Simulation summary

Cs6YS4 in P63mc by r2SCAN+rVV10 → cohesive energy 3.41 eV/atom, density 3.75 g/cm³
Ce₃Na₃S₈U in R3̄m by r2SCAN+rVV10 → cohesive energy 5.13 eV/atom, density 4.22 g/cm³
CCoLa₄ in P2/m by r2SCAN+rVV10 → cohesive energy 4.98 eV/atom, density 5.99 g/cm³
AuNpSrTe₃ in Cmcm by r2SCAN+rVV10 → cohesive energy 4.29 eV/atom, density 8.05 g/cm³